According to SevenNet-l3i5 (machine-learned potential), Nb2TaCaO6 in #38 has a unit-cell volume of 257.3 Å³ and a number of formula units Z of 2.
At the r2SCAN meta-GGA level, Sr4P2ClBr in #10 shows a cell volume V of 248.5 Å³ and a number of atoms in the cell of 8.
According to r2SCAN meta-GGA, CuHo2KSe4 in #63 has a conventional cell volume (32 atoms) of 807.4 Å³.
At the r2SCAN meta-GGA level, SnK2I6 in #128 shows a unit cell volume of 764.3 Å³ and a number of atoms in the cell of 18.
According to r2SCAN meta-GGA, K2BaW2O8 in R-3m has a volume of the conventional unit cell (hexagonal axes) of 675.9 Å³ and a number of formula units Z of 3.
At the DFT (PBE) level, MnMg7As4 in #111 shows a unit cell volume of 276.5 Å³ and a number of formula units Z of 1.
According to r2SCAN meta-GGA, GaBaSiF in #129 has a cell volume V (8 atoms) of 173.6 Å³.
According to r2SCAN meta-GGA, indium monosulfide in #58 has a cell volume of 198.8 Å³, a number of atoms in the cell of 8 and a volume per atom of 24.85 Å³.
According to SevenNet-l3i5 (machine-learned potential), TiZr2HfN4 in #8 has a cell volume V (32 atoms) of 369.8 Å³ and a volume per atom of 11.56 Å³.
According to MACE-MPA-0 (machine-learned potential), FeTi4 in #87 has a unit cell volume of 152.8 Å³ and a number of atoms in the cell of 10.
According to DFT (PBEsol), VTiSi4 in #22 has a conventional cell volume of 313.9 Å³, a number of atoms in the cell of 24 and a volume per atom of 13.08 Å³.
At the DFT (PBEsol) level, Pt6CrV in #123 shows a cell volume V of 115.5 Å³ and a number of formula units Z of 1.